Simulation summary

| formula | symmetry | functional | result |
|---|---|---|---|
| RaAu2F8 | I-4, No. 82 | DFT (r2SCAN) | cell volume V 750.2 Å³; number of formula units Z 4; volume per atom 17.05 Å³ |
| TiSnO3 | R3m, No. 160 | DFT (r2SCAN) | volume of the unit cell (hexagonal axes) 189.6 Å³; number of atoms in the cell 15 |